r2SCAN predicts that Sc4Ni13C4 (space group Cmmm) has an energy above hull of 0.0 meV/atom, a cohesive energy of 5.41 eV/atom, a states at Fermi level of 0.48 per eV per atom, an unenhanced Sommerfeld coefficient of 23.9 mJ/(mol K²) and a density of 6.61 g/cm³.

r2SCAN predicts that B$_{4}$TaV (space group P6/mmm) has an entropy at 298.15 K of 78.72 J/(mol K).

r2SCAN predicts that FeGa$_{2}$Ta$_{6}$ (space group P$\bar{6}$2m) has an energy above hull of 30 meV/atom, a cohesive energy of 6.65 eV/atom, a states at Fermi level of 0.45 per eV per atom, an unenhanced Sommerfeld coefficient of 9.54 mJ/(mol K²), a density of 14.37 g/cm³ and a formation energy with spin-orbit coupling of -0.208 eV/atom.

r2SCAN predicts that Li$_{4}$MnSe$_{8}$Y$_{3}$ (space group R$\bar{3}$m) has an energy above hull of 36 meV/atom, a cohesive energy of 4.32 eV/atom, a states at Fermi level of 0.16 per eV per atom, an unenhanced Sommerfeld coefficient of 6.1 mJ/(mol K²) and a density of 4.59 g/cm³.